Calculated properties

compound, space group, theory, unit cell volume [Å³], number of formula units Z, volume per atom [Å³]
K₂AcLaSe₄, P2/m, SOGGA, 257.2, 1, 32.15